Ba1 F6 S1 (C2) was studied in r²SCAN (remark: has imaginary modes; without LO-TO splitting), where its highest optical phonon frequency at Γ equals 756 cm⁻¹. Ag5 Al1 Au6 (Cmmm) was studied in r²SCAN, where its reflectivity (450 nm) equals 51 %, its reflectivity (550 nm) equals 77 %, its reflectivity (633 nm) equals 88 % and its reflectivity (650 nm) equals 89 %.